DFT results

* gamma-Ag3SI: vdW-DF-cx cell volume V (hexagonal axes, 15 atoms) 344.8 Å³, volume per atom 22.98 Å³
* CuCdPtO4 (Imma): r2SCAN cell volume V 343.3 Å³, number of formula units Z 4
* Al8P5As2Sb (R3m): PET-OMat-S (machine-learned potential) cell volume V (hexagonal axes, 48 atoms) 1081 Å³
* Ba4ZnN (I41/a): r2SCAN cell volume V 1019 Å³, number of formula units Z 4, volume per atom 42.46 Å³
* NaP3O8 (C2/m): TPSS cell volume V 283.0 Å³, number of formula units Z 2, volume per atom 11.79 Å³
* TiCoNi (Imma): EAM (force field) cell volume V (Z = 4) 155.8 Å³
* LiFeO2 (P2/c): HSE06 cell volume V (8 atoms) 71.86 Å³
* AuInGeSe4 (I-4): PBEsol cell volume V (Z = 2) 352.7 Å³
* rock-salt SnSb (Fm-3m): r2SCAN cell volume V (8 atoms) 231.1 Å³
* Y6AlS5 (C2/m): r2SCAN cell volume V (Z = 2) 533.8 Å³, volume per atom 22.24 Å³
* Ga3P2As (Cc): PBEsol cell volume V (24 atoms) 501.6 Å³
* Sc4CoGa3 (Pmm2): r2SCAN cell volume V (Z = 1) 148.8 Å³, volume per atom 18.60 Å³